| Compound | Functional | Result |
|---|---|---|
| cubic Al(111) on rhombohedral InF3(0001) | r2SCAN+rVV10 | minimum atom–atom distance between film and substrate 1.77 Å; dipole potential step across the interface -0.789 eV |
| cubic Pt(111) on orthorhombic Ag2SO4(001) | r2SCAN+rVV10 | minimum atom–atom distance between film and substrate 2.13 Å; dipole potential step across the interface 0.0883 eV |
| orthorhombic Pt2Ge3(100) on hexagonal AlN(10-10) | r2SCAN+rVV10 | minimum atom–atom distance between film and substrate 2.09 Å |
| cubic Ir(111) on tetragonal ZrO2(101) | r2SCAN+rVV10 | minimum atom–atom distance between film and substrate 2.07 Å; dipole potential step across the interface 0.563 eV |
| hexagonal TiB2(10-12) on tetragonal InGaSb2(112) [zincblende (110)] | r2SCAN+rVV10 | minimum atom–atom distance between film and substrate 2.11 Å; dipole potential step across the interface -0.979 eV |
| Immm Ti3B4(001) on Pnma Ca2Ge(100) | r2SCAN+rVV10 | minimum atom–atom distance between film and substrate 2.29 Å; dipole potential step across the interface 1.98 eV |
| cubic TbMg(110) on cubic PbTe(110) | r2SCAN+rVV10 | minimum atom–atom distance between film and substrate 2.99 Å |
| cubic Si(111) on trigonal AgScSe2(10-10) | r2SCAN+rVV10 | minimum atom–atom distance between film and substrate 2.34 Å |
| W(100) (Pm-3n) on cubic PbSe(100) | r2SCAN+rVV10 | minimum atom–atom distance between film and substrate 2.51 Å |
| tetragonal BaNb4O6(001) on rhombohedral Bi2Se3(0001) | r2SCAN+rVV10 | minimum atom–atom distance between film and substrate 3.18 Å; dipole potential step across the interface -3.13 eV |
| cubic Al(100) on cubic SrS(100) | r2SCAN+rVV10 | minimum atom–atom distance between film and substrate 2.52 Å; dipole potential step across the interface 1.56 eV |
| Im-3m Nb(110) on R3c Ag3AsS3(11-20) | r2SCAN+rVV10 | minimum atom–atom distance between film and substrate 2.39 Å; dipole potential step across the interface -0.54 eV |